Computed values

HSE06 predicts that LiCaZn4Ga2Al2 (space group C222) (remark: doubtful: the cell and its end members may not have kept one structure) has a CaZn2GaAl–LiZn2GaAl mixing energy (I-4m2 endmembers as reference) of 6.768 meV atom⁻¹.